Calculated properties

| crystal | space group | case | theory | result |
|---|---|---|---|---|
| CPb2Si | P3m1 | - | HSE06 | lowest Γ-point phonon frequency excluding acoustic modes (imaginary reported as negative) -32.34 cm^-1 |
| Al2InRh3 | P4/mmm | - | PBEsol | lowest Γ-point phonon frequency excluding acoustic modes (imaginary reported as negative) 95.42 cm^-1; basal-plane ρ_e-ph at 300 K 6.231 μΩ cm; c-axis resistivity due to electron-phonon scattering at 300 K 5.989 μΩ cm; λ_e-ph 0.175; electron mean free path at 300 K 34.93 nm |
| CsHgLiTe2 | I-4m2 | - | PBEsol | lowest Γ-point phonon frequency excluding acoustic modes (imaginary reported as negative) 42.59 cm^-1 |
| CdPbSSe | P6_3mc | fixed HgCdSSe cell | PET-OMat-S (machine-learned potential) | lowest Γ-point phonon frequency excluding acoustic modes (imaginary reported as negative) -27.59 cm^-1 |